When a neutral V vacancy in V3Co in Pm-3n (V-rich) is calculated with r²SCAN, the ΔE_f without atomic relaxation is 3.54 eV and the change in total magnetization is 0.0 Bohr magnetons.

When Li4BiRhO6 in C2 is calculated with r²SCAN, the rms atomic displacement of lithium per Cartesian direction at 0 K is 0.095 Å, the rms atomic displacement of bismuth per Cartesian direction at 0 K is 0.028 Å, the rms atomic displacement of rhodium per Cartesian direction at 0 K is 0.031 Å and the rms atomic displacement of oxygen per Cartesian direction at 0 K is 0.057 Å.

We ran r²SCAN on Ti6Pt7Al16 in Fm-3m and found that its mean Bader atomic volume of titanium is 12.8 Å3, its mean Bader atomic volume of platinum is 36.0 Å3 and its mean Bader atomic volume of aluminum is 7.5 Å3.

We ran r²SCAN with HSE06 band edges on a missing antimony atom in Pa3Rh3Sb4 in I-43d and found that its ε(2+/+) − E_v is 0.38 eV and its E_c − ε(2+/+) is 0.53 eV.

When DyCo3Si2 in P6/mmm is calculated with r²SCAN, the modulus of rigidity (G) is 121 GPa and the modulus of elasticity in tension is 298 GPa.

When ScCr2Al4 in I4/mmm is calculated with r²SCAN, the orbital-resolved DOS at E_F for Sc 3d (eV⁻¹ per Sc atom) is 1.05, the orbital-resolved DOS at E_F for Cr 3d (eV⁻¹ per Cr atom) is 0.42 and the orbital-resolved DOS at E_F for Al 3p (eV⁻¹ per Al atom) is 0.18.

We ran r²SCAN+U+rVV10 on AgCrF6 in P-1 and found that its electric field gradient V_zz at Ag is -18.5 ×10²¹ V/m², its electric field gradient asymmetry η at the silver nucleus is 0.37, its electric field gradient V_zz at Cr is -7.80 ×10²¹ V/m², its electric field gradient asymmetry η at the chromium nucleus is 0.80, its Cr quadrupolar coupling constant C_Q (absolute value) is 28.3 MHz and its Cr NQR frequency ν_NQR (highest line) is 15.6 MHz.

We ran PBEsol+DMFT on Ti4Nb4W4CoCu3 in P-43m and found that its largest screened d-shell local moment in the paramagnetic phase is 0.642 Bohr magnetons, its highest instantaneous on-site magnetic moment of the d electrons is 1.744 Bohr magnetons and its quasiparticle mass enhancement 1/Z is 1.231.